Computed values

According to r2SCAN meta-GGA, Ti1 V5 W4 (#123) has a reflectance trough wavelength of 410 nm and a reflectivity at the dip of 52 %.
At the r²SCAN+rVV10 level, La2SnSb4 (P-4m2) shows a reflectance trough wavelength of 620 nm and a reflectivity at the dip of 41 %.
According to r2SCAN meta-GGA, Mn1 Pt1 Rh1 Sc1 (#216) has a reflectance trough wavelength of 400 nm and a reflectivity at the dip of 37 %.
According to r2SCAN meta-GGA, S8 Sc3 Y4 (#12) has a reflectance trough wavelength of 500 nm and a reflectivity at the dip of 4 %.